When wolframite-type InNbO<sub>4</sub> is calculated with G0W0+BSE, the binding energy of the lowest zero-momentum exciton is 0.769 eV, the first bright exciton energy E<sub>X</sub> is 4.279 eV and the n(589 nm) with excitonic effects is 2.260.

We ran G0W0+BSE on CaSnF<sub>6</sub> (space group #149) and found that its binding energy of the lowest zero-momentum exciton is 2.810 eV, its first bright exciton energy E<sub>X</sub> is 7.390 eV and its n(589 nm) with excitonic effects is 1.450.